| Crystal | Space group | Method | Bare intraband plasma frequency ħω_p [eV] | Lowest bare plasma energy over all polarisations [eV] | Lowest plasmon frequency [eV] | Optical transparency window width ΔE above the plasmon [eV] | Solar-weighted absorptance of an optically thick sample [%] | Luminous transmittance of a 10 nm thick film [%] |
|---|---|---|---|---|---|---|---|---|
| LaBi2Cu2O4S2 | I4/mmm | r2SCAN+rVV10 | 1.68 | 0.18 | 0.89 | 0.94 | 76 | 70 |